Calculated properties

PBEsol run on magnesium orthosilicate (space group P-3m1, No. 164), ε_biax = +2% in the (0001) plane finished: strain energy E_s = 5.713 meV/atom, mean in-plane stress σ_∥ (positive = tensile) = 4.201 GPa
PET-OMAD-S+D3(BJ) (machine-learned potential) run on YInAl2N4 (space group I-4), +1.5% biaxial strain in the (001) plane finished: strain energy E_s = 2.060 meV/atom, mean in-plane stress σ_∥ (positive = tensile) = 1.564 GPa